{"formula": "Ti₄AlN₂S", "sg": "P6̄m2", "xc": "LDA", "cell volume V (Z = 1) [Å³]": 97.02}
{"formula": "pyrite-type RuTe₂", "xc": "revPBE", "cell volume V (12 atoms) [Å³]": 276.2}
{"formula": "U₂BN₂", "sg": "I4/mmm", "xc": "r²SCAN", "cell volume V (10 atoms) [Å³]": 125.3, "volume per atom [Å³]": 12.53}
{"formula": "La2Ag4Zn3In", "sg": "Amm2", "xc": "r²SCAN", "cell volume V [Å³]": 437.4, "number of formula units Z": 2, "volume per atom [Å³]": 21.87}